Computed values

| Formula | Space group | Case | Theory | Result | observed |
|---|---|---|---|---|---|
| TaMo | Pm-3m | in the WMo lattice | EAM (force field) | bulk modulus B 263 GPa | - |
| cuprite (Cu2O) | - | under biaxial strain of +1.6% in the (001) plane | GW (G0W0@PBE) | computed Eg 1.01 eV | unstrained Cu2O (Pn-3m): band gap = 2.2 eV (0 K) |
| B3 MgTe | - | - | WC | hole effective mass (harmonic mean over directions) 0.404 m₀ | - |
| Mg2Rh | I4/mmm | - | r2SCAN+rVV10 | volume 16.7 Å^3/atom | - |